Compound & Symmetry & Method & Result \\
\hline
trigonal Sc₃AgZn₈ & #156 & r2SCAN & real relative permittivity (n² − k²) at 633 nm -9.1; imaginary part of the dielectric constant at a wavelength of 633 nm 18 \\
monoclinic Y₄IrSeS₂ & #10 & r2SCAN & real relative permittivity (n² − k²) at 633 nm 5.0; imaginary part of the dielectric constant at a wavelength of 633 nm 3.0 \\
tetragonal FeCoAl₂ & #123 & r2SCAN & imaginary part of the dielectric constant at a wavelength of 633 nm 18 \\
Sc5GeS5 & C2/m & r2SCAN & real relative permittivity (n² − k²) at 633 nm 6.0; imaginary part of the dielectric constant at a wavelength of 633 nm 7.2 \\
Sr3Ir4Ge4 & I-43m & r2SCAN & real relative permittivity (n² − k²) at 633 nm 3.0; imaginary part of the dielectric constant at a wavelength of 633 nm 11 \\
LaPaPt2Ge2 & P-3m1 & r2SCAN & real relative permittivity (n² − k²) at 633 nm 5.2; imaginary part of the dielectric constant at a wavelength of 633 nm 14 \\
orthorhombic NiPt₃Al₂ & #65 & r2SCAN & real relative permittivity (n² − k²) at 633 nm 0.36; imaginary part of the dielectric constant at a wavelength of 633 nm 31 \\
SrMg5Au3 & Cmcm & r2SCAN & real relative permittivity (n² − k²) at 633 nm -15; imaginary part of the dielectric constant at a wavelength of 633 nm 12 \\